DFT results

Formula, Symmetry, Case, Theory, Compression modulus [GPa]
Na2La2PtO6, C2, -, r2SCAN, 120
Be2Ge2P3Sb, C2, on the lattice of Be2Ge2P3As, r2SCAN, 104
La8Sc7HfO24, P-1, -, r2SCAN, 167
Fe2Pd, "Immm, No. 71", -, r2SCAN, 170